We ran rev-vdW-DF2 on 2H-NbTe2 and found that its cell volume is 157.2 Å³ and its number of formula units Z is 2.
We ran PBE on corundum-type Ti2O3 (space group R-3c) and found that its cell volume (hexagonal axes, Z = 6) is 316.5 Å³ and its volume per atom is 10.55 Å³.
We ran LDA on B2SbP (space group P-4m2) and found that its cell volume is 56.65 Å³ and its number of atoms in the cell is 4.
We ran WC on CaPtP (space group P-6m2) and found that its cell volume is 58.59 Å³, its number of atoms in the cell is 3 and its volume per atom is 19.53 Å³.
When Sr4CaCdP2Bi2 (space group P4/mmm) is calculated with PBEsol, the cell volume is 334.0 Å³, the number of atoms in the cell is 10 and the volume per atom is 33.40 Å³.
We ran PET-OMAD-S (machine-learned potential) on Zr2TaRu6Al3 (space group Cmmm) and found that its cell volume is 355.1 Å³ and its number of formula units Z is 2.
We ran SOGGA on Sc2YAl2N5 (space group R3m) and found that its cell volume (hexagonal axes, 30 atoms) is 317.9 Å³ and its volume per atom is 10.60 Å³.
When SrHf2(CN2)5 (space group Pmmm) is calculated with r2SCAN, the cell volume (Z = 1) is 275.4 Å³.
We ran PBE+D3(BJ) on W2MoS3Se3 (space group Cm) and found that its cell volume (Z = 2) is 336.2 Å³.
We ran r2SCAN on Ga4PAs2Sb (space group I-4) and found that its cell volume is 375.8 Å³ and its number of atoms in the cell is 16.
We ran N12 on VCuAs (space group P4/nmm) and found that its cell volume is 82.28 Å³ and its number of atoms in the cell is 6.
When RuB2 (space group Pmmn) is calculated with PBEsol, the cell volume is 53.04 Å³ and the number of atoms in the cell is 6.
When wurtzite InP (space group P63mc) is calculated with GFN1-xTB (tight binding), the cell volume (Z = 2) is 106.8 Å³.
We ran r2SCAN+rVV10 on TiGeMoS4 (space group P3m1) and found that its cell volume is 132.2 Å³ and its number of formula units Z is 1.
We ran SevenNet-0 (machine-learned potential) on Ni2Ga2Ge (space group C2/m) and found that its cell volume is 142.1 Å³, its number of formula units Z is 2 and its volume per atom is 14.21 Å³.
We ran PBEsol on FeIrB (space group Fdd2) and found that its cell volume is 535.6 Å³, its number of atoms in the cell is 48 and its volume per atom is 11.16 Å³.